According to OFR2, Cs3Na3As2 (space group R-3m) has a conduction-band effective mass of 0.17 m₀.